Computed values

vertical W0.5Mo0.5Se2/HfS2 heterostructure of monolayers; r2SCAN+rVV10 with HSE06 band edges (remark: this method failed a lab check: barrier for holes); valence-band edge of HfS2 above that of W0.5Mo0.5Se2 -1.415 eV
vertical W0.75Mo0.25S2/ZrS2 heterostructure of monolayers; r2SCAN+rVV10 with HSE06 band edges (remark: this method failed a lab check: barrier for holes); valence-band edge of ZrS2 above that of W0.75Mo0.25S2 -0.989 eV
vertical BiI3/InSe heterostructure of monolayers; r2SCAN+rVV10 with HSE06 band edges (remark: this method failed a lab check: barrier for holes); valence-band edge of InSe above that of BiI3 0.319 eV
vertical WSeTe/PtSSe heterostructure of monolayers; r2SCAN+rVV10 with HSE06 band edges (remark: this method failed a lab check: barrier for holes); valence-band edge of PtSSe above that of WSeTe -1.24 eV